Simulation summary

## SrPt2Al9 (I41/amd)
DFT-r2SCAN results
mean Bader basin volume V_Bader of Sr: 18.5 Å³
mean Bader basin volume V_Bader of Pt: 35.0 Å³
mean Bader basin volume V_Bader of Al: 13.2 Å³

## quartz (SiO2) (#154), (Hf_Si–Hf_Si) defect complex
DFT-HSE06 results
remark: shallow levels aren't counted
highest stable charge state: 1 e
minimum stable defect charge q: -1 e

## Rb2Ag3Cl5 (#12)
r²SCAN+rVV10 results
conduction-band effective mass: 0.46 m_0

## SrPtAuSn2 (#129), (100) facet, terminated by SrPtAuSn2 over SrPtAuSn2
DFT-r2SCAN results
surface energy γ: 0.79 J/m^2

## Ba2SrS3 (#164)
MACE-MPA-0 (machine-learned potential) results
lowest ω_opt(Γ) (< 0 if imaginary): 63.63 cm⁻¹

## TiGeO4 (#65), T/K = 300
DFT-r2SCAN results
3rd-order/2nd-order force ratio in percent for thermal displacements with classical statistics: 12
Γ_4ph as a percentage of Γ_total for heat-carrying phonons: 7
coherences' conductivity κ_C as a percentage of total lattice thermal conductivity: 3

## AgAlGeSe4 (I-4), holes
HSE06 + SOC results
Seebeck coefficient at 300 K and a carrier concentration of 1e+18 cm⁻³: 626 μV/K
Seebeck coefficient at 300 K and a carrier concentration of 1e+19 cm⁻³: 437 μV/K
Seebeck coefficient at 300 K and a carrier concentration of 1e+20 cm⁻³: 284 μV/K
Seebeck coefficient at 300 K and a carrier concentration of 1e+21 cm⁻³: 139 μV/K

## LaMg4Pd (Pmma), (101) surface, ending in half a plane of Mg over La
DFT-r2SCAN results
E_vac − E_F: 3.06 eV